Simulation summary

Be₂NF (Ima2, No. 46)
functional: GGA-PBE
volume of the conventional unit cell (Z = 4): 153.1 Å³

ZrSiO₄ (I-4m2, No. 119)
functional: r²SCAN
volume of the conventional unit cell (12 atoms): 136.6 Å³
volume per atom: 11.39 Å³